Computed values

Compound & Space group & Functional & Result \\
\hline
Cmcm zirconium digermanide (001)/Pnma lanthanum gallate (100) & - & r²SCAN+rVV10 & shortest nearest-neighbour distance across the interface 1.96 angstrom; interface dipole 0.14 eV \\
Fr2HgF5 & P4/mmm & r²SCAN with spin–orbit coupling & orbital moment μ_L of Hg for spins parallel to the c axis 0.224 μ_B; μ_orb of Hg (spins ∥ a) 0.069 μ_B \\